First-principles data

crystal; space group; functional; remark; highest Γ-point phonon frequency [cm⁻¹]
tetragonal Nb8 Re1; I4/mmm; DFT-PBEsol; without LO-TO splitting; 219
triclinic Ag1 Cu1 F5; P-1; DFT-r2SCAN; "has imaginary modes; without LO-TO splitting"; 558